Calculated properties

| formula | space group | theory | result |
|---|---|---|---|
| Ti8CN3 | C222 | LDA | unit cell volume 294.7 Å³; number of atoms in the cell 24; volume per atom 12.28 Å³ |
| Na5SnTe | P63/mmc | r2SCAN | unit cell volume (14 atoms) 446.3 Å³ |
| MgZn4Se5 | P3m1 | r2SCAN | unit cell volume 468.8 Å³; number of formula units Z 2; volume per atom 23.44 Å³ |
| Ca4Pd5P5 | Cmcm | r2SCAN | unit cell volume (Z = 4) 1042 Å³ |